First-principles data

At the r2SCAN+rVV10 level, cubic Ir(111)/cubic CdS(111)A shows a shortest film–substrate distance of 2.24 angstrom and an interface dipole potential of -0.0388 eV. According to r2SCAN+rVV10, α-Ta(100)/tetragonal Y2Ge2O7(001) has a shortest film–substrate distance of 1.82 angstrom. At the r2SCAN+rVV10 level, trigonal SiTe2(01-11)/tetragonal BaO2(001) shows a shortest film–substrate distance of 3.48 angstrom and an interface dipole potential of 0.17 eV. According to r2SCAN+rVV10, cubic YMg(100)/cubic RuS2(100) has a shortest film–substrate distance of 2.48 angstrom and an interface dipole potential of -1.63 eV. At the r2SCAN+rVV10 level, tetragonal FeNi(001)/hexagonal MoTe2(0001) shows a shortest film–substrate distance of 2.46 angstrom and an interface dipole potential of 0.18 eV. According to r2SCAN+rVV10, cubic ThN(111)/hexagonal MoTe2(0001) has a shortest film–substrate distance of 3.34 angstrom and an interface dipole potential of -0.51 eV. According to r2SCAN+rVV10, tetragonal Ti2N(210)/monoclinic SrAl4O7(100) has a shortest film–substrate distance of 2.02 angstrom and an interface dipole potential of 3.00 eV. According to r2SCAN+rVV10, hexagonal Hf2S(10-10)/orthorhombic SrGa2Te4(010) has a shortest film–substrate distance of 2.84 angstrom and an interface dipole potential of 1.00 eV. At the r2SCAN+rVV10 level, I4/mmm VNi3(101) on Ibam Ba2ZnAs2(110) shows a shortest film–substrate distance of 2.27 angstrom and an interface dipole potential of 3.16 eV. According to r2SCAN+rVV10, Cmcm TiSi2(010) on F-43m BP(110) has a shortest film–substrate distance of 2.14 angstrom and an interface dipole potential of -1.41 eV. At the r2SCAN+rVV10 level, hexagonal WN(0001)/rhombohedral Ba3As2O8(0001) shows a shortest film–substrate distance of 2.25 angstrom and an interface dipole potential of 5.49 eV. According to r2SCAN+rVV10, cubic Fe(110)/orthorhombic LaOS(111) has a shortest film–substrate distance of 1.92 angstrom and an interface dipole potential of 2.23 eV. At the r2SCAN+rVV10 level, cubic YPd3(100)/monoclinic HfSe3(001) shows a shortest film–substrate distance of 2.58 angstrom and an interface dipole potential of -1.30 eV. At the r2SCAN+rVV10 level, P63/mmc C(0001) on I4/mmm Ba2PbO4(001) shows a shortest film–substrate distance of 3.06 angstrom and an interface dipole potential of 0.414 eV. According to r2SCAN+rVV10, P63/mmc Zr(10-11) on Fm-3m CaS(100), fit 2 has a shortest film–substrate distance of 2.60 angstrom and an interface dipole potential of 1.34 eV. At the r2SCAN+rVV10 level, tetragonal Ti5Si4(001)/cubic BaSnO3(100) shows a shortest film–substrate distance of 1.68 angstrom and an interface dipole potential of 0.327 eV. At the r2SCAN+rVV10 level, orthorhombic Ca3VN3(100)/trigonal SiO2(10-10) shows a shortest film–substrate distance of 1.69 angstrom. According to r2SCAN+rVV10, cubic ZrN(100)/orthorhombic AlO2H(100) has a shortest film–substrate distance of 1.69 angstrom and an interface dipole potential of 0.18 eV. According to r2SCAN+rVV10, body-centered cubic Nb(111)/hexagonal MnTe(0001) has a shortest film–substrate distance of 2.75 angstrom and an interface dipole potential of -1.49 eV. According to r2SCAN+rVV10, α-Ta(110)/cubic RuGe(110) has a shortest film–substrate distance of 2.48 angstrom and an interface dipole potential of -0.274 eV. According to r2SCAN+rVV10, trigonal Sb2Te(0001)/cubic K2SiF6(111) has a shortest film–substrate distance of 3.41 angstrom and an interface dipole potential of 0.28 eV. According to r2SCAN+rVV10, rhombohedral Pt3Te4(0001)/trigonal MgBr2(0001) has a shortest film–substrate distance of 3.71 angstrom and an interface dipole potential of 0.180 eV. According to r2SCAN+rVV10, P41212 SiO2(001) on Fd-3m MgIn2S4(100) has a shortest film–substrate distance of 1.88 angstrom. According to r2SCAN+rVV10, P-6m2 WN(0001) on R-3m Al4C3(0001) has a shortest film–substrate distance of 2.28 angstrom and an interface dipole potential of 2.20 eV. According to r2SCAN+rVV10, tetragonal Mo5Si3(101)/monoclinic ScAl3N4(010) [wurtzite (11-20)] has a shortest film–substrate distance of 1.77 angstrom and an interface dipole potential of 1.38 eV. According to r2SCAN+rVV10, hexagonal La(0001)/monoclinic HfO2(10-1) has a shortest film–substrate distance of 2.32 angstrom and an interface dipole potential of 0.314 eV. According to r2SCAN+rVV10, anti-ThCr2Si2-type La2BiO2(101)/hexagonal CdSe(10-10) has a shortest film–substrate distance of 2.26 angstrom and an interface dipole potential of -2.64 eV. At the r2SCAN+rVV10 level, hexagonal WC(11-20)/orthorhombic ScAlN2(100) [wurtzite (11-20)], fit 2 shows a shortest film–substrate distance of 2.18 angstrom and an interface dipole potential of 0.257 eV. At the r2SCAN+rVV10 level, orthorhombic CoB(001)/wurtzite-kesterite Ag2ZnSiS4(010) shows a shortest film–substrate distance of 1.99 angstrom and an interface dipole potential of -0.43 eV. According to r2SCAN+rVV10, A15 Nb3Au(111)/monoclinic V2O5(001) has a shortest film–substrate distance of 2.03 angstrom and an interface dipole potential of -3.32 eV. At the r2SCAN+rVV10 level, C2/m Ni3Sn4(20-1) on R-3m CuInO2(01-12) shows a shortest film–substrate distance of 2.06 angstrom and an interface dipole potential of 0.132 eV. At the r2SCAN+rVV10 level, P63/mmc Co(0001) on F-43m AlP(111)A shows a shortest film–substrate distance of 2.27 angstrom and an interface dipole potential of 0.945 eV.